Calculated properties

Formula	Space group	Case	Method	Remark	Result
NbPdS<sub>2</sub>	P6<sub>3</sub>/mmc	-	DFT-r2SCAN	-	Pd-4d N(E<sub>F</sub>) per eV per Pd atom 0.58; Nb-4d N(E<sub>F</sub>) per eV per Nb atom 0.70; S-3p N(E<sub>F</sub>) per eV per S atom 0.16
Cl<sub>7</sub>Li<sub>2</sub>Mn<sub>2</sub>	C2/m	-	r2SCAN+U+rVV10 shifted to the HSE06 gap	-	long-wavelength refractive index 2.38; ε<sub>∞</sub> 5.67; birefringence in the long-wavelength limit 1.283; optical anisotropy Δn (589 nm) 1.352; direct optical absorption onset E<sub>onset</sub> at 1 μm⁻¹ 0.99 eV; computed absorption onset energy minus bandgap 0.00 eV
Al(100)/MnO(100) contact	-	-	r2SCAN+rVV10 with HSE06 band edges	this method failed a lab check: a barrier's change between two metals on one substrate	n-type Schottky barrier 1.16 eV; p-type Schottky barrier 1.85 eV
Al<sub>3</sub>CoPt<sub>2</sub>	P4/mmm	-0.75% uniaxial strain along [110]	PET-OMAD-S (machine-learned potential)	-	lowest zone-centre optic mode frequency (negative when imaginary) 55.12 cm-1